C14H38N8NiO12 [P-1] by r2SCAN+rVV10 -> mean Bader charge (N) -0.98 e, mean Bader charge (H) 0.31 e, mean Bader charge (Ni) 1.24 e, mean Bader charge (C) 0.62 e, mean Bader charge (O) -1.15 e
Ba4Pd4In [P42/n] by r²SCAN -> mean Bader charge (Ba) 1.14 e, mean Bader charge (Pd) -1.16 e, mean Bader charge (In) 0.07 e
K3Ac3ZrS8 [R-3m] by r2SCAN+rVV10 -> mean Bader charge (K) 0.82 e, mean Bader charge (Ac) 2.06 e, mean Bader charge (Zr) 2.24 e, mean Bader charge (S) -1.36 e
Rb2KNpSe4 [P2/m] by r2SCAN+rVV10 -> mean Bader charge (Rb) 0.79 e, mean Bader charge (K) 0.78 e, mean Bader charge (Np) 1.90 e, mean Bader charge (Se) -1.07 e
Rb2CuZn3F12 [P21/m] by r²SCAN -> mean Bader charge (Rb) 0.94 e, mean Bader charge (Cu) 1.76 e, mean Bader charge (Zn) 1.62 e, mean Bader charge (F) -0.71 e
La3BeSbS7 [P63] by r²SCAN -> mean Bader charge (La) 1.95 e, mean Bader charge (Be) 1.68 e, mean Bader charge (Sb) 1.12 e, mean Bader charge (S) -1.24 e
Ca2ScGaO [P4/mmm] by r²SCAN -> mean Bader charge (Ca) 1.30 e, mean Bader charge (Sc) 1.37 e, mean Bader charge (Ga) -2.43 e, mean Bader charge (O) -1.55 e
In3O3N [R-3m] by r²SCAN -> mean Bader charge (In) 1.82 e, mean Bader charge (O) -1.31 e, mean Bader charge (N) -1.53 e
ScMgCu4Sn2 [P4/mmm] by r²SCAN -> mean Bader charge (Sc) 1.47 e, mean Bader charge (Mg) 1.60 e, mean Bader charge (Cu) -0.58 e, mean Bader charge (Sn) -0.38 e
Rb5TaS4F2 [Amm2] by r2SCAN+rVV10 -> mean Bader charge (Rb) 0.85 e, mean Bader charge (Ta) 2.09 e, mean Bader charge (S) -1.14 e, mean Bader charge (F) -0.88 e
Ba8Bi5As [I-4] by r2SCAN+rVV10 -> mean Bader charge (Ba) 1.24 e, mean Bader charge (Bi) -1.61 e, mean Bader charge (As) -1.83 e
RbAgSrCl4 [P21/m] by r2SCAN+rVV10 -> mean Bader charge (Rb) 0.87 e, mean Bader charge (Ag) 0.50 e, mean Bader charge (Sr) 1.64 e, mean Bader charge (Cl) -0.75 e
Pd8PtBi2 [Immm] by r²SCAN -> mean Bader charge (Pd) -0.13 e, mean Bader charge (Pt) -0.28 e, mean Bader charge (Bi) 0.67 e
CuRh2Se4 [Fd-3m] by r²SCAN -> mean Bader charge (Cu) 0.46 e, mean Bader charge (Rh) 0.35 e, mean Bader charge (Se) -0.29 e
Pb3O2(SO4) [Cmcm] by r2SCAN+rVV10 -> mean Bader charge (Pb) 1.39 e, mean Bader charge (S) 4.07 e, mean Bader charge (O) -1.37 e
C32H24N2O14Rh2 [P-1] by r2SCAN+rVV10 -> mean Bader charge (N) -1.27 e, mean Bader charge (H) 0.08 e, mean Bader charge (Rh) 1.10 e, mean Bader charge (C) 0.25 e, mean Bader charge (O) -0.68 e
Ca2LaMn4AmO12 [Pm] by r2SCAN+U -> mean Bader charge (Ca) 1.61 e, mean Bader charge (La) 2.15 e, mean Bader charge (Mn) 1.89 e, mean Bader charge (Am) 2.17 e, mean Bader charge (O) -1.26 e
Mo2Br8Cl [C2/m] by r2SCAN+U+rVV10 -> mean Bader charge (Mo) 1.74 e, mean Bader charge (Br) -0.36 e, mean Bader charge (Cl) -0.63 e
Rb2PuCl6 [Cmc21] by r2SCAN+U -> mean Bader charge (Rb) 0.90 e, mean Bader charge (Pu) 2.27 e, mean Bader charge (Cl) -0.68 e
SrMgAg2Zn2 [P-3m1] by r²SCAN -> mean Bader charge (Sr) 1.40 e, mean Bader charge (Mg) 1.54 e, mean Bader charge (Ag) -1.07 e, mean Bader charge (Zn) -0.40 e
Ba2ThMg2Bi4 [C2/m] by r2SCAN+rVV10 -> mean Bader charge (Ba) 1.31 e, mean Bader charge (Th) 1.76 e, mean Bader charge (Mg) 1.49 e, mean Bader charge (Bi) -1.84 e
Ag2GeTeO6 [R3] by r²SCAN -> mean Bader charge (Ag) 0.72 e, mean Bader charge (Ge) 2.51 e, mean Bader charge (Te) 3.37 e, mean Bader charge (O) -1.22 e
Ag2Au2Zn3 [C2/m] by r²SCAN -> mean Bader charge (Ag) 0.01 e, mean Bader charge (Au) -0.66 e, mean Bader charge (Zn) 0.43 e
Gd3In [Pm-3m] by r²SCAN -> mean Bader charge (Gd) 0.67 e, mean Bader charge (In) -2.00 e